Simulation summary

Task: estimate the r2SCAN result for Mn₅Si₃(101̄0) (P6₃/mcm).
Answer: surface energy 2.1 J/m^2

Q: What does r2SCAN give for NiRhAs(100) (P4/nmm) (NiRhAs termination above NiRhAs)?
A: The surface energy is 1.7 J/m^2.

Task: estimate the r2SCAN result for ordered CdS₀.₇₅Te₀.₂₅(010) (Cm) (4.2 Å thick).
Answer: surface energy 0.3 J/m^2

Task: estimate the r2SCAN+rVV10 result for the (010) surface of C2H10AlB5N2O10 (Pc) (ending in H (out of OH) over O (out of OH) and H).
Answer: surface energy 1.0 J/m^2

Task: estimate the r2SCAN+rVV10 result for ordered In₀.₅Al₀.₅Sb(320) (Pna2₁).
Answer: surface energy 0.6 J/m^2

Q: What does r2SCAN give for NdMg₂Ag(331) (Fm3̄m)?
A: The surface energy is 0.8 J/m^2.

Q: What does r2SCAN+rVV10 give for Ba₆TeSe₂S₃(112̄) (C2/m) (Ba termination above Ba₄TeSe₂S₃)?
A: The surface energy is 0.4 J/m^2.

Q: What does r2SCAN give for the (001) surface of CaGeO3 (I41/a) (another cut) (remark: may be polar)?
A: The surface energy is 1.4 J/m^2.

Q: What does HSE06 give for Ti₅RhPd₄(110) (P4/mmm) (8.0 Å thick) (remark: doubtful: it includes the strain energy of another functional's geometry)?
A: The surface energy is 1.9 J/m^2.

Q: What does r2SCAN give for γ′-Cu₃Al(021)?
A: The surface energy is 1.5 J/m^2.

Task: estimate the r2SCAN result for the (103) surface of Fe3Co2Be (P4/mmm).
Answer: surface energy 2.5 J/m^2

Q: What does r2SCAN give for Ni₂TiO₄(100) (Fd3̄m)?
A: The surface energy is 1.5 J/m^2.

Task: estimate the r2SCAN+rVV10 result for TeO₂(011) (Pnma) (remark: perhaps lowered by a distortion).
Answer: surface energy 0.4 J/m^2

Q: What does r2SCAN give for Y₂O₂Te(103) (I4/mmm)?
A: The surface energy is 0.8 J/m^2.

Q: What does PET-OMAD-S (machine-learned potential) give for SrMg₂AuGa(100) (I4mm) (6.6 Å thick)?
A: The surface energy is 0.8 J/m^2.

Task: estimate the r2SCAN result for MoIr(202̄1) (P6̄m2).
Answer: surface energy 3.0 J/m^2

Task: estimate the r2SCAN result for InGa₁₅Ge₈S₈(100) (C2).
Answer: surface energy 0.7 J/m^2

Task: estimate the r2SCAN result for GaO(001) (Imm2) (remark: may be polar).
Answer: surface energy 1.1 J/m^2

Task: estimate the r2SCAN result for Ga₄SiO₈(201̄) (C2/m).
Answer: surface energy 1.0 J/m^2

Task: estimate the r2SCAN+U result for the (101) surface of SrMnO(BO3) (Pnma) (ending in O (out of SrO3) over B, SrO2 (out of SrO3) and Sr).
Answer: surface energy 1.0 J/m^2

Q: What does r2SCAN give for Fe₇Zn(101) (I4/mmm) (half a plane of Zn termination above Fe)?
A: The surface energy is 2.4 J/m^2.

Task: estimate the HSE06 result for Ti₂NbCN₂(100) (I4mm) (9.1 Å thick) (remark: doubtful: it includes the strain energy of another functional's geometry).
Answer: surface energy 3.0 J/m^2

Task: estimate the r2SCAN result for Ca₂SnO₄(100) (Pbca).
Answer: surface energy 1.2 J/m^2

Task: estimate the r2SCAN+rVV10 result for β-SnS(111) (Cmcm) (SnS termination above SnS).
Answer: surface energy 0.3 J/m^2